K3IBr2 (P-3m1, trigonal) by MACE-MPA-0 (machine-learned potential) → cell volume V 243.3 Å³, number of formula units Z 1, volume per atom 40.55 Å³
Ca6BiSiN2 (Fm-3m, cubic) by MACE-MPA-0 (machine-learned potential) → cell volume V (Z = 4) 949.0 Å³
Pt (Fm-3m) by GGA-PBEsol → cell volume V (4 atoms) 60.29 Å³
GaIn4As3Sb2 (R3m, rhombohedral) by DFT-LDA → cell volume V (hexagonal axes) 866.2 Å³, number of formula units Z 3
Y3CoZn2 (P4/mmm, tetragonal) by MS-B86bl → cell volume V 131.1 Å³, number of formula units Z 1
K6H4IBr (C2/m) by PET-OMat-S (machine-learned potential) → cell volume V 710.8 Å³, number of atoms in the cell 24
Ti4Ta3N8 (P4332) by r²SCAN → cell volume V (60 atoms) 621.6 Å³
C16H15NO2 (P-1, triclinic) by r2SCAN+rVV10 → cell volume V (Z = 2) 626.3 Å³
TeSe3 (Im-3m) by GGA-PBEsol → cell volume V (8 atoms) 191.9 Å³
LaInCl6 (C2/c, monoclinic) by rev-vdW-DF2 → cell volume V 969.5 Å³, number of atoms in the cell 32
Ba2Mg2Ga (C2/c, monoclinic) by r²SCAN → cell volume V (Z = 4) 687.0 Å³, volume per atom 34.35 Å³
BaMg2Au2 (I4/mmm, tetragonal) by HSE → cell volume V 256.5 Å³, number of atoms in the cell 10, volume per atom 25.65 Å³
Na2SO3 (sodium sulfite) (P-3, trigonal) by HSE → cell volume V 159.5 Å³, number of formula units Z 2, volume per atom 13.29 Å³
V4Al3 (I4/mmm, tetragonal) by GGA-PBEsol → cell volume V (Z = 2) 196.4 Å³
InAl6P7 (R3m, rhombohedral) by r²SCAN → cell volume V (hexagonal axes, 42 atoms) 889.5 Å³
PbTm2Se4 (Pnma, orthorhombic) by r2SCAN+rVV10 → cell volume V 742.3 Å³, number of atoms in the cell 28, volume per atom 26.51 Å³
MoP (Pnma) by GGA-PBEsol → cell volume V 113.2 Å³, number of atoms in the cell 8
Ca8Sb4H2O (I4/mmm, tetragonal) by r²SCAN → cell volume V (30 atoms) 725.1 Å³, volume per atom 24.17 Å³
Mg3NiIr2In3 (P-62m, hexagonal) by r²SCAN → cell volume V 156.1 Å³, number of atoms in the cell 9
InTe (indium monotelluride) (I4/mcm, tetragonal) by GGA-PBEsol → cell volume V 484.6 Å³, number of atoms in the cell 16, volume per atom 30.29 Å³
HfZrO2STe (P21, monoclinic) by DFT-LDA → cell volume V (Z = 2) 194.0 Å³
SnS2 (tin disulfide) (Pna21, orthorhombic) by PET-OMAD-S+D3(BJ) (machine-learned potential) (remark: doubtful: it relaxed to a cell whose proportions differ from the given one's by over 8%) → cell volume V 296.7 Å³, number of formula units Z 4
CuPt-type InGaAs2 by GGA-PBE → cell volume V (hexagonal axes) 326.3 Å³, number of formula units Z 3
Cu4ZnAl3 (Pmma, orthorhombic) by r²SCAN → cell volume V 205.1 Å³, number of formula units Z 2, volume per atom 12.82 Å³
Mg2PdAu8 (C2/m, monoclinic) by GGA-PBEsol → cell volume V (22 atoms) 367.0 Å³
Ge2CdBr6 (P-31m, trigonal) by r2SCAN+rVV10 → cell volume V (9 atoms) 262.1 Å³
fluorite-type tin dioxide (Fm-3m, cubic) by DFT-LDA → cell volume V 131.7 Å³, number of formula units Z 4
TiTa5C6 (P-3m1, trigonal) by GGA-PBE → cell volume V 132.5 Å³, number of atoms in the cell 12
TiTaN (Cmmm, orthorhombic) by r²SCAN → cell volume V (12 atoms) 154.0 Å³
AgMn3O6 (C2/m, monoclinic) by r2SCAN+U → cell volume V (40 atoms) 467.6 Å³
BaSiTe3 (P-1, triclinic) by r2SCAN+rVV10 → cell volume V (10 atoms) 356.5 Å³
W3Ge (P4/nmm, tetragonal) by r²SCAN → cell volume V 124.2 Å³, number of formula units Z 2